DFT results

At the SevenNet-l3i5 (machine-learned potential) level, Cd2Hg2SeTe3 (space group P3m1) shows a unit cell volume of 281.8 Å³ and a number of formula units Z of 1.

At the r2SCAN+rVV10 level, triclinic AsCdP₃Si₂Zn (space group P1) shows a unit cell volume of 164.0 Å³ and a number of formula units Z of 1.

According to r²SCAN, orthorhombic CeCo₂La₃N₂Ni₂ (space group Fmmm) (remark: doubtful) has a unit cell volume (40 atoms) of 753.5 Å³ and a volume per atom of 18.84 Å³.

At the PET-MAD-S 1.6 (machine-learned potential) level, orthorhombic ordered Mg₀.₅Cd₀.₅B₂ (space group Fmmm) shows a unit cell volume (96 atoms) of 981.8 Å³.